Calculated properties

BaPF (space group Cmcm) / r²SCAN / E_f: -2.57 eV per atom
V2MoO8 (space group Cmm2) / HSE / theoretical lowest direct bandgap: 2.62 eV / theoretical Eg (with SOC): 2.12 eV
tetragonal Al2BaTe4 (space group No. 97) / r²SCAN+rVV10 / 5p orbital population per Ba atom (occupied states): 6.0 / normalized first moment of the occupied Ba 5p projected density of states about the VBM: -13.00 eV / 3p orbital population per Al atom (occupied states): 1.8 / 5s orbital population per Te atom (occupied states): 1.7 / normalized first moment of the occupied Te 5s projected density of states about the VBM: -10.28 eV / 5p orbital population per Te atom (occupied states): 4.7
orthorhombic VCuLiO4 (space group No. 74), at 300 K / r²SCAN / 50% thermal conductivity accumulation frequency: 83 cm⁻¹ / 90% thermal conductivity accumulation frequency: 396 cm⁻¹
orthorhombic Ru3Mo (space group No. 25) / r²SCAN / vibrational free energy F_vib at T = 50 K: 33 meV/atom / vibrational free energy F_vib at T = 100 K: 31 meV/atom / vibrational free energy F_vib at T = 200 K: 16 meV/atom / vibrational free energy F_vib at T = 298 K: -11 meV/atom / vibrational free energy F_vib at T = 600 K: -134 meV/atom / vibrational free energy F_vib at T = 1000 K: -356 meV/atom
Y5Sb3S (space group P63/mcm) / r²SCAN+rVV10 / shear elastic modulus: 49.8 GPa / Young's modulus: 124 GPa / Poisson's ratio ν: 0.24 / density: 6.18 g/cc / incompressibility K: 77.9 GPa / Ranganathan–Ostoja-Starzewski anisotropy index: 0.12
hexagonal AsF5 (space group No. 194) / diffusion Monte Carlo on cohesion (with LDA's fixed nodes) / cohesive energy E_coh from diffusion quantum Monte Carlo: 3.45 eV per atom
orthorhombic CrCs5Cl8 (space group No. 65) / r²SCAN+U+rVV10 / site-resolved magnetic moment (Cr): 2.76 μ_B
triclinic Co4Na10O9 (space group No. 2) / r²SCAN+U / bulk modulus K: 56 GPa
monoclinic ZnN2H4Te (space group No. 4) / r²SCAN+rVV10 and r²SCAN / position of the strongest Raman peak: 3347 cm⁻¹ / area percentage of the strongest Raman peak: 13 / scattering efficiency of the strongest Raman line: 260 ×10⁻⁹ per cm per sr / differential Raman cross section per unit volume summed over all lines: 1900 ×10⁻⁹ per cm per sr / Tr(ε∞)/3: 4.56
orthorhombic Ag13Pd3 (space group No. 38) / r²SCAN / mean atomic volume: 16.8 Å³/atom
cubic Ag2Na (space group No. 227) / r²SCAN / Bader partial charge averaged over Na sites: 0.79 e / Bader partial charge averaged over Ag sites: -0.39 e
tetragonal Hf3Ba4O10 (space group No. 139) / HSE06+BSE / lowest direct exciton binding energy: 0.468 eV / lowest dipole-allowed exciton energy: 4.844 eV / refractive index at λ = 589 nm from the Bethe–Salpeter equation: 2.119
monoclinic AgAuS4 (space group No. 13), +2% biaxial strain in the (001) plane / HSE / lattice constant a: 8.203 Å / b-axis lattice constant: 4.475 Å / lattice parameter c: 8.518 Å / density: 5.460 g/cc / mean nearest-neighbor separation: 2.184 Å / shortest S nearest-neighbour distance: 2.038 Å
W3MoO12 (space group I4mm), +1.2% uniaxial strain along [100] / GW (G0W0 from r²SCAN) (remark: doubtful) / extinction coefficient at 589 nm: 0.204
amorphous Si17C45N23H15 (at.%, 3.127 g/cm3) / r²SCAN+rVV10 (remark: a learned potential made the glass; the glass is under strong stress; the alloy has partly unmixed) / vibrational specific heat (harmonic, T = 500 K): 1.12 kJ/(kg K) / vibrational specific heat (harmonic, T = 600 K): 1.26 kJ/(kg K)
cubic PbRuTaLi (space group No. 216) / DFT-LDA / theoretical direct band gap: 1.384 eV
FeCo4Pt (space group P6/mmm), +3% shear strain between [0001] and [11-20] / HSE / net magnetization: 1.88 μ_B/atom
Sc4PSe3 (space group Pm-3m), +1% biaxial strain in the (111) plane / HSE (remark: doubtful) / density of electronic states g(E) within roughly 0.2 eV on either side of the Fermi level: 0.471 states/eV per atom
Rh5Zn (space group P4/mmm) / r²SCAN / E_f: -0.10 eV per atom
rhombohedral Cr2Ba3S6 (space group No. 167) / r²SCAN and PBEsol+U / low-frequency dielectric constant: 16.0
P-3m1 Ta2C(01-11) on Fm-3m Ca(110) / r²SCAN+rVV10 / work per unit area to separate the interface into two free surfaces: 1.85 J/m^2 / minimum interfacial distance: 2.52 Å / Φ(Ta2C) − Φ(Ca): 1.63 eV
C12H20 (space group P-1) / r²SCAN+rVV10 / closest C–H contact distance: 1.09 Å / nearest-neighbour C–C distance: 1.35 Å
monoclinic Sc3AsTe3 (space group No. 11) / r²SCAN+rVV10 / average phonon frequency ⟨ω⟩: 147 cm⁻¹ / Debye temperature from the mean phonon frequency: 283 K / largest phonon DOS gap: 0 cm⁻¹ / zero-point energy: 27.4 meV/atom / constant-volume specific heat (Cv, 298 K): 0.281 kJ/(kg K)